Computed values

Zr2VSi (P4/nmm)
functional: DFT (r2SCAN)
unit cell volume: 147.0 Å³
number of atoms in the cell: 8

InGaSb2 (R-3m)
functional: PET-OMAD-S (machine-learned potential)
unit cell volume (hexagonal axes): 302.7 Å³
number of formula units Z: 3
volume per atom: 25.22 Å³

LaAuSb2 (P4/nmm)
functional: PET-OMat-S (machine-learned potential)
cell volume (8 atoms): 211.7 Å³

Ag4SnBr6 (Cm)
functional: r2SCAN+rVV10
cell volume (Z = 2): 579.7 Å³
volume per atom: 26.35 Å³

TbV3Ga2 (P-62m)
functional: DFT (PBE)
cell volume: 317.2 Å³
number of formula units Z: 3
volume per atom: 17.62 Å³

SrMgZn2Ge2 (P-3m1)
functional: hybrid DFT (HSE06)
unit cell volume: 126.7 Å³
number of atoms in the cell: 6
volume per atom: 21.12 Å³

Y3PtNi2 (P4/mmm)
functional: MACE-MPA-0 (machine-learned potential)
unit cell volume: 121.5 Å³
number of formula units Z: 1
volume per atom: 20.25 Å³

Au2ZnAl2 (Pmmn)
functional: r2SCAN+D3(BJ)
unit cell volume: 169.2 Å³
number of formula units Z: 2

Co2Cu3 (R-3m)
functional: DFT (PBEsol)
unit cell volume (hexagonal axes, Z = 3): 164.1 Å³

Ta4VRe6Si (Amm2)
functional: DFT (r2SCAN)
cell volume: 369.3 Å³
number of formula units Z: 2
volume per atom: 15.39 Å³

LiZn2AlO4 (I-42m)
functional: DFT-LDA
cell volume V (16 atoms): 168.5 Å³

Mg4GaSn5 (P4/mmm)
functional: DFT (PBEsol)
unit cell volume: 230.8 Å³
number of formula units Z: 1

InGaAs2 (Cm)
functional: MACE-MPA-0 (machine-learned potential)
volume of the unit cell: 427.3 Å³
number of formula units Z: 4
volume per atom: 26.71 Å³

BaSr4Ca3 (P4/mmm)
functional: DFT (r2SCAN)
unit cell volume: 414.3 Å³
number of formula units Z: 1
volume per atom: 51.79 Å³

Pb5STe4 (R3m)
functional: PET-OMat-S (machine-learned potential)
remark: doubtful: it relaxed to a cell whose proportions differ from the given one's by over 8%
conventional cell volume (hexagonal axes): 1322 Å³
number of formula units Z: 3

Y2Sc5N7 (Immm)
functional: DFT (PBEsol)
conventional cell volume: 339.0 Å³
number of formula units Z: 2